Simulation summary

| crystal | symmetry | system | method | result |
|---|---|---|---|---|
| tetragonal La$_{3}$Ni$_{2}$P$_{2}$N$_{3}$ | I4/mmm | - | r2SCAN | energy above hull 0.0 meV/atom; cohesive energy 5.58 eV/atom; states at Fermi level 0.35 per eV per atom; unenhanced Sommerfeld coefficient 8.1 mJ/(mol K²); density 6.85 g/cm³ |
| orthorhombic TaNbAs$_{2}$ | Imm2 | - | PET-OMAD-S (machine-learned potential) | lowest optical phonon at the zone centre (negative if imaginary) 126.3 cm⁻¹; mean linear thermal expansion coefficient at 300 K 7.052 10⁻⁶/K; mean Grüneisen parameter at 300 K 1.552; heat capacity at constant pressure at 300 K 93.36 J/(mol K); entropy at 298.15 K 119.64 J/(mol K) |
| orthorhombic Co$_{6}$CuGa$_{5}$ | Immm | - | r2SCAN | energy above hull 41 meV/atom; cohesive energy 3.99 eV/atom; states at Fermi level 0.37 per eV per atom; unenhanced Sommerfeld coefficient 10.4 mJ/(mol K²); density 9.11 g/cm³ |
| orthorhombic Y$_{11}$Rh$_{4}$Zn$_{9}$ | Cmmm | - | r2SCAN | energy above hull 27 meV/atom; cohesive energy 3.90 eV/atom; states at Fermi level 0.55 per eV per atom; unenhanced Sommerfeld coefficient 31.4 mJ/(mol K²); density 6.38 g/cm³ |
| monoclinic MgBe$_{2}$Se$_{3}$ | Cc | - | PET-OMAD-S (machine-learned potential) | lowest optical phonon at the zone centre (negative if imaginary) 73.68 cm⁻¹; mean linear thermal expansion coefficient at 300 K 6.802 10⁻⁶/K; mean Grüneisen parameter at 300 K 0.726; heat capacity at constant pressure at 300 K 127.02 J/(mol K); entropy at 298.15 K 154.02 J/(mol K) |
| orthorhombic CaCu$_{2}$SiS$_{2}$Se$_{2}$ | Fmm2 | - | r2SCAN | lowest optical phonon at the zone centre (negative if imaginary) 54.10 cm⁻¹; mean linear thermal expansion coefficient at 300 K 11.96 10⁻⁶/K; mean Grüneisen parameter at 300 K 1.240; heat capacity at constant pressure at 300 K 183.44 J/(mol K); entropy at 298.15 K 264.80 J/(mol K) |
| hexagonal TiCrP | P$\bar{6}$2m | +0.8% (0001) biaxial strain | PBEsol+DMFT | electronic heat capacity coefficient γ 4.971 mJ/(mol K²) |
| tetragonal Sc$_{2}$PdCu$_{2}$ | I4/mmm | - | PBEsol+DMFT | electronic heat capacity coefficient γ 5.845 mJ/(mol K²) |